## Ni1 Pt1 Zr2 [Pmn2_1]
PBEsol results
unit cell volume: 140.2 Å³
number of atoms in the cell: 8